DFT results

Formula	Space group	Method	Debye temperature derived from elastic moduli [K]	lab value
MoPd5	Cmmm, No. 65	r2SCAN	359.5	-
Li2TlAsSe4	I-42m	LDA	153.2	-
Tl2BaCd2Se4	C2/m, No. 12	PBEsol	106.7	-
CsRbGeBr2Cl2	I4mm	LDA	134.7	-
BaSr2Zn	P4/mmm, No. 123	HSE06	149.9	-
WMoAuAl5	Pmm2	HSE06	463.6	-
K2Be2PAs	P-6m2, No. 187	PBEsol	428.0	-
ScInS2	P63/mmc, No. 194	PET-OMAD-S (machine-learned potential)	316.5	-
YSc2PtGa3Ge2	Amm2, No. 38	PBEsol	314.9	-
Pb3CdBi	P21/m, No. 11	HSE06	92.55	-
CsScSeTe	R3m, No. 160	PBEsol	210.1	-
Y3BiO2S4	Cm, No. 8	SevenNet-0 (machine-learned potential)	277.8	-
Sc2ZnTiO6	R-3	HSE06	605.5	-
Cd4SnTe5	Immm, No. 71	PBEsol	210.9	-
La2Te3	R-3c, No. 167	PBEsol	113.5	La2Te3 (Th3P4 type, I-43d): Debye temperature = 190 K (calorimetric, from lattice specific heat at 70 K)
GaTaO4	I41md	PBEsol	531.8	-
Mg2GdAu	I4/mmm	PET-OMat-S (machine-learned potential)	204.9	-
InGa2AlSb4	Pmm2, No. 25	PET-MAD-S 1.6 (machine-learned potential)	233.2	-
Na2HOCl	P21/m, No. 11	SevenNet-0 (machine-learned potential)	256.7	-
InNi2Ga	P4/mmm, No. 123	HSE06	341.1	-
Ru2GeSb	Pmc21, No. 26	PBEsol	372.4	-
Cu2MgSiS4	Pc	PBEsol	367.4	-
Ag2SrSnCl6	R3, No. 146	HSE06	141.3	-
CrCo2B4	Immm, No. 71	PBEsol	888.9	-
Ti2PtNiGe2	R3m	r2SCAN	394.2	-
Al2Se3	Imm2, No. 44	r2SCAN	266.9	-
LaNi2In	Amm2, No. 38	SevenNet-l3i5 (machine-learned potential)	210.1	-
Mg2PbH6	P-31m	PBEsol	324.2	-
BiSAt	P21/m	rVV10	98.22	-
W2Ru5Ni	Amm2, No. 38	HSE06	496.6	-
LiNa2CuO2	I4/mmm, No. 139	PBEsol	438.7	-
Sc2PSe	Pmmn	PBEsol	468.2	-